DFT results

| Compound | Symmetry | Case | Method | Result |
|---|---|---|---|---|
| MgZnSe2 | Cm | Al on Zn's site, site 2a at 0.75 0 0.25 | r2SCAN+rVV10 with HSE06 band edges | ε(0/+1) − Ev 2.96 eV; Ec − ε(0/+1) 0.04 eV |
| BNaO₈S₂ | P2/c | hydrogen interstitial (Hᵢ) | r2SCAN with HSE06 band edges | ε(-1/+1) − Ev 4.72 eV; Ec − ε(-1/+1) 3.52 eV |
| CuSe₂Y | C2/m | fluorine-on-selenium substitution (FSe), Wyckoff 4i, at 0.38 0 0.71 in direct coordinates | HSE06 hybrid DFT | ε(-1/+1) − Ev 1.76 eV; Ec − ε(-1/+1) 0.21 eV |
| orthorhombic YF3 | Pnma | interstitial Y | HSE06 hybrid DFT | ε(-1/0) − Ev 9.46 eV; Ec − ε(-1/0) 0.78 eV; ε(-2/-1) − Ev 9.49 eV; Ec − ε(-2/-1) 0.75 eV; ε(-3/-2) − Ev 9.91 eV; Ec − ε(-3/-2) 0.33 eV |